| crystal | symmetry | case | method | remark | result |
|---|---|---|---|---|---|
| ZrPtSe2Te2 | P-3m1 | neutral antisite Se on the Te sublattice (Se_Te), 24-site supercell, all Δμ = 0 relative to the elemental phases | HSE06 | doubtful: it includes the strain energy of another functional's geometry | E_f -0.04 eV |
| Hf3O3N2 | Cm | N vacancy, site 2a at 0.16 0 0.51, in the growth that favours it most | r2SCAN with HSE06 band edges | further charges may be stable | defect formation energy of the -3 charge state for E_F at the valence band edge 15.91 eV |
| YbTl | Pm-3m | (110) surface, ending in YbTl over YbTl | r2SCAN | - | E_surf 0.76 J/m² |
| VSn4S5Se5 | P3m1 | neutral Sn vacancy (site 3 of 4), 45-atom cell | r2SCAN+D3(BJ) | - | average DOS within approximately ±0.4 eV of the Fermi level 0.329 states/eV per atom; spin polarisation in the vicinity of the Fermi level 18.30 %; total magnetic moment per cell 7.222 μB |
| LiCaYBr6 | P-31c | Cr on Li's site | HSE06 | - | charge-state transition level (1+/2+) referenced to the VBM 1.15 eV; charge-state transition level (1+/2+) under the CBM 4.07 eV; charge-state transition level (0/1+) referenced to the VBM 3.28 eV; charge-state transition level (0/1+) under the CBM 1.93 eV |
| ZrCo3 | R-3m | (10-14) surface | r2SCAN | - | E_surf 2.39 J/m² |
| amorphous germanium-arsenic-selenium (35 at.% Ge, 30 at.% As and 35 at.% Se) | - | - | r2SCAN | a learned potential made the glass | static relative permittivity 14.317 |
| lead bromide iodide (PbIBr) | Pnma | Se substituting for Br (Se_Br), optimal growth conditions for forming the defect | r2SCAN+rVV10 with HSE06 band edges | - | formation energy with the Fermi level at midgap 0.58 eV |
| Cu (111) (Fm-3m) grown on SrCuAs (0001) (P63/mmc) | - | - | r2SCAN+rVV10 | - | shortest nearest-neighbor distance across the interface 3.02 Å; dipole-induced potential shift at the interface 2.82 eV |
| Fm-3m RbF(100) on Fm-3m ScN(100) | - | - | r2SCAN+rVV10 | - | work of separation 0.329 J/m²; shortest nearest-neighbor distance across the interface 2.26 Å; dipole-induced potential shift at the interface -2.45 eV |
| (110) antifluorite beryllium carbide surface | - | outermost layer Be2C, subsurface Be2C, from the bulk band edges | r2SCAN | - | valence band maximum below the vacuum level 4.71 eV |
| CdSiAsP | Cc | temperature: 600 K | r2SCAN | - | median free path of the heat carriers 170 nm; median heat-carrier speed 2.6 km s⁻¹; median lifetime of heat-carrying phonons 61 ps |
| KW2O5(AsO4) | P212121 | - | r2SCAN | - | d_NN(As–O) 1.66 Å; d_NN(W–O) 1.71 Å; d_NN(K–O) 2.64 Å |
| BaAl | Pm-3m | - | PBEsol | - | average volume per atom 33.4 Å^3/atom |
| ScTi2Ni9 | P4/mmm | - | r2SCAN | - | ε_1 at 633 nm 1.2; imaginary part of the dielectric function at 633 nm 51 |
| Ir (111)/TiN (001) (rock salt type) | - | - | r2SCAN+rVV10 | - | work of separation 3.00 J/m²; adhesion energy W_ad (capped at twice the metal's surface energy) 3.00 J/m²; wetting angle θ 88 degrees; interface spacing 2.23 Å |
| Sr7Bi3O2 | I4/mmm | - | r2SCAN+rVV10 | - | mean onsite force constant of the strontium atoms 69 N/m; mean onsite force constant of the bismuth atoms 62 N/m; mean onsite force constant of the oxygen atoms 80 N/m |
| Zn3(VO)2(PO4)4 | Fmm2 | - | r2SCAN | - | energy above the ground-state hull 48 meV atom⁻¹; crystal binding energy relative to isolated atoms 5.15 eV per atom; mass per unit volume 3.39 g/cm³ |
| In6Se3S2 | R-3m | - | r2SCAN+rVV10 | - | rms displacement of In along c at 298 K 0.147 Å; rms vibrational amplitude of indium in a direction perpendicular to c at 298 K 0.131 Å; rms displacement of Se along c at 298 K 0.115 Å; rms vibrational amplitude of selenium in a direction perpendicular to c at 298 K 0.105 Å; rms displacement of S along c at 298 K 0.149 Å; rms vibrational amplitude of sulfur in a direction perpendicular to c at 298 K 0.115 Å |
| CsGaSe2 | C2/c | - | DD-r2SCANH | - | theoretical bandgap energy 4.38 eV |
| C24H24CuN6O14S2 | P-1 | - | r2SCAN+rVV10 | - | d_NN(C–S) 1.74 Å; d_NN(N–Cu) 1.93 Å |
| (Mg,Ta)O_x-inserted amorphous SiO2/HfO2 (inserted cations: 50% Mg, 50% Ta) | - | - | r2SCAN | a learned potential made the glass | change in threshold voltage -0.199 V; added thickness 2.38 Å; ΔE per cation vs. crystalline oxide 0.140 eV |
| Ba2CaCuGa2F14 | C2/c | - | r2SCAN | - | energy above the ground-state hull 0.0 meV atom⁻¹; crystal binding energy relative to isolated atoms 4.80 eV per atom; mass per unit volume 4.84 g/cm³ |
| SrCdBiH | P4/nmm | - | r2SCAN shifted to the HSE06 gap + SOC | - | theoretical absorption edge offset above E_g 0.58 eV; photon energy at which the direct absorption coefficient reaches 10 μm⁻¹ 1.63 eV; α_dir(589 nm) 28 per μm; maximum theoretical PV efficiency for a 0.5-micrometer-thick absorber (direct absorption only) 5.7 % |